- MnRh5Cu2 (space group I4/mmm): DFT-r2SCAN (remark: other calculations of this phase find no net moment) magnetic moment 2.55 μB/formula unit
- CoO (space group P4$_2$/mmc, #131): r2SCAN+U magnetic moment 0.00 μB/formula unit
- 1T-MnTe$_2$: rev-vdW-DF2 magnetic moment 2.84 μB/formula unit
- LiFe2F6 (space group I212121): r2SCAN+U magnetic moment 0.00 μB/formula unit
- Cr5NiTe6 (space group P-3m1): DFT-PBE (remark: another spin order may be lower) magnetic moment 17.67 μB/formula unit
- V$_2$CoBaAgNaO$_8$ (space group P3m1, #156): DFT-r2SCAN (remark: another spin order may be lower) magnetic moment 3.00 μB/formula unit
- CaCd3 (space group Pm-3m): DFT-r2SCAN magnetic moment 0.00 μB/formula unit
- Au$_3$Mg (space group P6$_3$/mmc, #194): DFT-r2SCAN magnetic moment 0.00 μB/formula unit
- Na$_3$La$_9$O$_{27}$B$_8$ (space group P$\bar{6}$2m, #189): DFT-r2SCAN magnetic moment 0.00 μB/formula unit
- Ni$_9$Ta$_2$Y (space group R$\bar{3}$m, #166): DFT-r2SCAN magnetic moment 0.00 μB/formula unit
- PbMgLaSb (space group P4/nmm, #129): DFT-r2SCAN magnetic moment 0.00 μB/formula unit
- Fe5Ni4 (space group I4/mmm): DFT-r2SCAN magnetic moment 17.02 μB/formula unit
- Pd$_2$Li$_2$Si (space group Fddd, #70): r2SCAN+rVV10 magnetic moment 0.00 μB/formula unit
- WCl3 (space group R-3c): r2SCAN+U magnetic moment 0.00 μB/formula unit
- RhLa$_2$ (space group R$\bar{3}$m, #166): DFT-r2SCAN magnetic moment 0.41 μB/formula unit
- Sb$_3$AsO$_6$ (space group P2$_1$, #4): DFT-HSE06 magnetic moment 0.00 μB/formula unit
- RbLi2SrH5 (space group P4/mmm): DFT-PBE magnetic moment 0.00 μB/formula unit
- CuNi$_6$Fe (space group P4/mmm, #123): r2SCAN+SOC magnetic moment 6.69 μB/formula unit
- Ga$_4$Cu$_8$Mn$_2$TiSc (space group I4/mmm, #139): DFT-PBEsol (remark: another spin order may be lower) magnetic moment 7.45 μB/formula unit
- Al$_2$GaTi$_3$ (space group P4/mmm, #123): DFT-r2SCAN magnetic moment 0.00 μB/formula unit
- FePbCO$_2$ (space group P4/mmm, #123): vdW-DF-C09 (remark: another spin order may be lower) magnetic moment 1.58 μB/formula unit
- Pt$_2$Pu (space group Fd$\bar{3}$m, #227): HISS magnetic moment 5.12 μB/formula unit
- IrPtBr$_7$ (space group P$\bar{1}$, #2): r2SCAN+rVV10 magnetic moment 0.00 μB/formula unit
- BeNiW (space group Ama2, #40): DFT-r2SCAN magnetic moment 0.00 μB/formula unit
- RuCoFe$_2$P$_2$ (space group Pmc2$_1$, #26): DFT-r2SCAN magnetic moment 4.3 μB/formula unit
- tulameenite (CuPt$_2$Fe): RPBE (remark: not the ground state) magnetic moment 4.03 μB/formula unit
- Zn$_6$PtPd (space group P4/mmm, #123): DFT-r2SCAN magnetic moment 0.00 μB/formula unit
- chalcopyrite GaCuS$_2$: DFT-HSE06 magnetic moment 0.00 μB/formula unit
- CrCoO$_4$H$_2$ (space group R$\bar{3}$m, #166): r2SCAN+U magnetic moment 0.00 μB/formula unit
- Bi$_2$Sr$_3$Te$_2$S$_4$ (space group R$\bar{3}$m, #166): r2SCAN+rVV10 magnetic moment 0.00 μB/formula unit
- Sc$_2$SrS$_4$ (space group Cmcm, #63): DFT-r2SCAN magnetic moment 0.00 μB/formula unit
- Rh$_3$Cr (space group P6$_3$/mmc, #194): DFT (LDA) magnetic moment 0.24 μB/formula unit